Formula  Symmetry  Functional  Heat of formation [eV atom⁻¹]
C26H32N2O2  P1, #1  r²SCAN+rVV10  -0.12